Simulation summary

| formula | symmetry | case | functional | remark | result |
|---|---|---|---|---|---|
| rhombohedral CdNa₄N₂ | R-3m, no. 166 | - | rMS-RPBEl | doubtful: it includes the strain energy of another functional's geometry | formation energy 0.28 eV per atom |
| Sc4As2O | I4/mmm | (211) surface | r2SCAN+rVV10 | - | work function 3.31 eV |
| triclinic Ga₂ZnTe₂Se₂ | P1, no. 1 | T = 300 K | r2SCAN+rVV10 | - | frequency below which heat is carried (50%) 36 cm-1; frequency below which heat is carried (90%) 68 cm-1 |
| tetragonal SnAlAgSe₄ | I-4, no. 82 | free holes | r2SCAN + spin-orbit coupling | - | Seebeck coefficient at 600 K (doping 1e+18 per cm³) 707 μV/K; Seebeck coefficient at 600 K (doping 1e+19 per cm³) 510 μV/K; Seebeck coefficient at 600 K (doping 1e+20 per cm³) 327 μV/K; Seebeck coefficient at 600 K (doping 1e+21 per cm³) 175 μV/K |